First-principles data

La2AgCuSi2 (P-6m2) by HSE06 => D(E) averaged from about 0.2 eV below to about 0.2 eV above E_F 0.202 states/eV per atom, arithmetic mean of the Voigt and Reuss shear moduli 50.79 GPa, E_VRH 126.1 GPa, c11 166.9 GPa, c12 51.95 GPa, c13 48.68 GPa
hexagonal diamond Si (P6_3/mmc, No. 194) by r²SCAN => centre wavenumber of the strongest Raman band 513 cm-1, area fraction of the most intense Raman line in per cent 63, Raman scattering efficiency of the most intense mode 1900 ×10⁻⁹ per cm per sr, summed Raman efficiency ΣS_i (all peaks) 3000 ×10⁻⁹ per cm per sr, average electronic permittivity ε_el 11.72; vs expt.: Si (diamond, Fd-3m): electronic permittivity 12
Pb2Cd3(SeO3)4I2 (P2/c, No. 13) by HSE06 => calculated E_g 3.97 eV
Sc6WO12 (R-3, No. 148), v_{O}, 18f site, fractional coordinates 0.02, 0.22, 0.39 by r2SCAN with HSE06 band edges (remark: further charges may be stable) => (+2/+1) CTL above the VBM 3.74 eV, (+2/+1) CTL below the CBM 0.92 eV